Computed values

Formula, Symmetry, Functional, Remark, Result
wolframite-type NbScO4, -, "an optimally tuned hybrid (PBE-based, with a spin-orbit correction)", -, min. direct gap minus E_g (optimally tuned hybrid DFT) 0.04 eV
NdKO2, R-3m, an optimally tuned hybrid (PBE-based), 4f levels left out, min. direct gap minus E_g (optimally tuned hybrid DFT) 0.07 eV; tuned short-range exact-exchange mixing parameter 24.5 %; spread of the WF selected for tuning 1.42 Å²